DFT results

Y3Au4Ga4 (Immm)
functional: r2SCAN
ε′(633 nm): -5.2
imaginary part of the dielectric function at 633 nm: 13

antiperovskite Mn3PtN
functional: r2SCAN
ε′(633 nm): 7.6
imaginary part of the dielectric function at 633 nm: 23

Ce2Zn5Sn (Cmcm, No. 63)
functional: r2SCAN
ε′(633 nm): -1.7
imaginary part of the dielectric function at 633 nm: 19

Y2Rh5ZnB2 (P4/mbm, No. 127)
functional: r2SCAN
ε′(633 nm): 2.2
imaginary part of the dielectric function at 633 nm: 20

Zr2InS (R3m)
functional: r2SCAN
ε′(633 nm): 3.1
imaginary part of the dielectric function at 633 nm: 24

ScAl2 (P63/mmc, No. 194)
functional: r2SCAN
ε′(633 nm): -0.49
imaginary part of the dielectric function at 633 nm: 28

Cu7Ag2 (I4/mmm, No. 139)
functional: r2SCAN
ε′(633 nm): -12
imaginary part of the dielectric function at 633 nm: 7.0

ZrNiSiP (P4/nmm, No. 129)
functional: r2SCAN
ε′(633 nm): -0.10
imaginary part of the dielectric function at 633 nm: 19

Mg2MnNi2 (Immm)
functional: r2SCAN
ε′(633 nm): -7.4
imaginary part of the dielectric function at 633 nm: 18

Mg8RhCu2 (C2/m, No. 12)
functional: r2SCAN
ε′(633 nm): -11
imaginary part of the dielectric function at 633 nm: 17

Sc4ZrIn3 (I4/mmm)
functional: r2SCAN
ε′(633 nm): -0.68
imaginary part of the dielectric function at 633 nm: 19

Ta2AlC MAX phase (P63/mmc, No. 194)
functional: r2SCAN
ε′(633 nm): 3.8
imaginary part of the dielectric function at 633 nm: 17